DFT results

Task: estimate the r²SCAN+U+rVV10 result for Br8Cu2HfK (#2).
Answer: magnitude of the spin contribution to the copper magnetic moment in the presence of SOC 0.26 μ_B

Q: What does r2SCAN meta-GGA give for Ga2Y (#74)?
A: The unscreened plasma frequency is 4.11 eV, the RMS Fermi velocity is 5.14 ×10⁵ m/s, the electrical resistivity times electron MFP is 15.9 ×10⁻¹⁶ Ω m², the smallest principal plasma frequency is 3.76 eV, the maximum plasma energy ħω_p is 4.70 eV and the ρλ along the most favorable axis is 11.4 ×10⁻¹⁶ Ω m².

Task: estimate the r²SCAN+rVV10 result for H2SeTl2 (#12).
Answer: electron effective mass 0.36 mₑ

Q: What does r2SCAN meta-GGA give for TiIr2Al3 (Pmc21)?
A: The D(E_F) with spin-orbit interaction is 0.22 per eV per atom and the E_coh (SOC) is 5.55 eV/atom.

Q: What does r2SCAN meta-GGA give for As4La2NiPd3 (#115)?
A: The ρλ along the worst axis is 50.9 ×10⁻¹⁶ Ω m².

Q: What does HSE06 hybrid DFT give for the Cl_i defect in amorphous aluminum-nitrogen (50 at.% Al and 50 at.% N) (mean over sites) (remark: this method missed its lab check in oxides; a learned potential made the glass; only 1 of 6 sites gave a value)?
A: The vertical transition level (-1 → 0) relative to the valence band maximum is 0.61 eV and the vertical defect level below E_c, charge state -1 to 0 is 2.78 eV.

Task: estimate the r²SCAN+U result for Cr2MnO6Ti (#146).
Answer: theoretical volume deformation potential of the minimum direct band gap 3.37 eV, volume scaling exponent of the magnetic moment 0.22 and B 208 GPa

Task: estimate the r²SCAN+rVV10 with HSE06 band edges result for P-4m2 Ga2AsP(100) [zincblende (110)] on Pnma YCrO3(001).
Answer: valence band step from YCrO3 to Ga2AsP 1.91 eV and conduction band step from YCrO3 to Ga2AsP -0.77 eV

Q: What does SCAN give for GeO6SiSr2 (#123) (1 + 1 superlattice)?
A: The electron effective mass is 0.26 mₑ.

Q: What does r²SCAN+rVV10 give for SrIn2P2(0001)/GeS(001)?
A: The interfacial work of separation is 0.868 J/m2, the shortest interatomic distance across the interface is 2.53 Å and the interface dipole is 0.0864 eV.

Q: What does r2SCAN meta-GGA give for Li8NbO6 (#2)?
A: The convex hull distance ΔE_hull is 57 meV/atom, the cohesive energy (E_coh) is 4.59 eV/atom and the density is 3.13 g/cm3.

Q: What does HSE06 hybrid DFT give for the neutral Vac_Co defect in AuCo2S4 (#141) (28-atom cell)?
A: The electronic DOS in a window of about ±0.4 eV centered on the Fermi energy is 0.343 states/eV per atom.